DFT results

compound, symmetry, theory, result
tetragonal ZrTiN2, P4/mmm, r2SCAN, mean phonon frequency (Zr) 216 cm-1; mean phonon frequency (Ti) 195 cm-1; mean phonon frequency (N) 486 cm-1
trigonal LaZrSbO6, P312, r2SCAN, mean phonon frequency (La) 116 cm-1; mean phonon frequency (Zr) 222 cm-1; mean phonon frequency (Sb) 236 cm-1; mean phonon frequency (O) 426 cm-1
trigonal CaMg2As2, P-3m1, r2SCAN, mean phonon frequency (Ca) 158 cm-1; mean phonon frequency (Mg) 243 cm-1; mean phonon frequency (As) 150 cm-1
tetragonal Li2PdF6, P42/mnm, r2SCAN, mean phonon frequency (Li) 338 cm-1; mean phonon frequency (Pd) 279 cm-1; mean phonon frequency (F) 325 cm-1